DFT results

| Formula | Space group | Functional | Magnetic moment per atom [μB per atom] |
|---|---|---|---|
| Rb2ReI2Cl4 | C2/m, #12 | r2SCAN+rVV10 | 0.00 |